Computed values

Q: What does rMS-RPBEl give for hexagonal Zr₃MnAl₃Si₂ (space group P6̄2m, no. 189)?
A: The unit-cell volume is 150.9 Å³ and the number of atoms in the cell is 9.

Q: What does SevenNet-0+D3(BJ) (machine-learned potential) give for orthorhombic HfTe₅ (hafnium pentatelluride) (space group Cmcm, no. 63)?
A: The cell volume is 755.4 Å³, the number of formula units Z is 4 and the volume per atom is 31.47 Å³.